According to r²SCAN, Zr5Bi3S (P63/mcm) has a formation energy of -0.77 eV per atom.
According to r²SCAN, Am3Si2B6O16 (P-1) has a formation energy of -2.83 eV per atom.
According to PET-OMAD-S (machine-learned potential), RhCuZn4 (C2/m) has a formation energy of -0.24 eV per atom.
At the r2SCAN+rVV10 level, C9H19Cl2N3O5Pt (P-1) shows a formation energy of -0.45 eV per atom.
At the r2SCAN+rVV10 level, Bi2PtO6 (P312) shows a formation energy of -1.00 eV per atom.
According to r²SCAN, Cr4RuPt (F-43m) has a formation energy of 0.12 eV per atom.
According to PBEsol, TiZn3 (P63/mmc) has a formation energy of -0.21 eV per atom.
According to r²SCAN, Fe6ScAlN (P4/mmm) (periodic 2/2 multilayer) (remark: doubtful: it includes the strain energy of another functional's geometry) has a formation energy of -0.03 eV per atom.